Within r²SCAN, C1 Hf1 Pb1 Sn1 (P3m1) is found to have a unit cell volume (Z = 2) of 173.4 Å³.
Within HSE06+D3(BJ), LaY3TeSe3At4 (Cm) is found to have a unit cell volume (Z = 2) of 837.5 Å³.
Within HSE, Au1 C2 K1 N2 (R-3m) (remark: doubtful: two programs disagree under PBEsol) is found to have a unit cell volume (hexagonal axes, 18 atoms) of 446.9 Å³.
Within GGA-PBE, NpB3 (R-3m) is found to have a unit cell volume (hexagonal axes) of 416.9 Å³, a number of formula units Z of 9 and a volume per atom of 11.58 Å³.
C1 Si1 Sn1 Ta1 (Pmn2_1) was studied in GGA-PBEsol, where its unit cell volume equals 122.7 Å³ and its number of formula units Z equals 2.
half-Heusler TiCoSb (F-43m) was studied in r²SCAN, where its unit cell volume (12 atoms) equals 200.5 Å³.
C1 Mo1 N2 Nb2 (Amm2) was studied in r²SCAN, where its unit cell volume equals 129.2 Å³ and its number of formula units Z equals 2.
Within r2SCAN+rVV10, Sr3Pm2UP6 (C2/m) is found to have a unit cell volume of 625.7 Å³ and a number of formula units Z of 2.